Computed values

| Formula | Space group | Functional | Result |
|---|---|---|---|
| hexagonal CuIrO₂ | P6₃/mmc | r²SCAN+U | cell volume V 98.16 Å³; number of formula units Z 2; volume per atom 12.27 Å³ |
| tetragonal Ta₃NbV₂C₆ | P4mm | r²SCAN+SOC | unit cell volume 126.2 Å³; number of formula units Z 1 |
| hexagonal Nb₃S₄ | P6₃mc | r²SCAN+rVV10 | volume of the unit cell 247.8 Å³; number of atoms in the cell 14; volume per atom 17.70 Å³ |
| CsAu3S2 | P-3m1 | DFT (r2SCAN) | cell volume (6 atoms) 180.2 Å³ |